When the (10-13) facet of Ga2GeNi2 (space group No. 194) (spin-restricted) is calculated with r²SCAN (remark: perhaps lowered by a distortion), the surface energy is 1.09 J/m^2.
We ran r²SCAN on the (210) facet of AlGe3Ni8 (space group No. 6) (spin-restricted) and found that its surface energy is 1.66 J/m^2.
We ran r²SCAN+rVV10 on the (001) facet of C4H3KN2O4 (space group No. 15) (top layer H, then CO) and found that its surface energy is 0.16 J/m^2.
When the (001) facet of TiSi (titanium monosilicide) (space group No. 141) is calculated with r²SCAN, the surface energy is 1.97 J/m^2.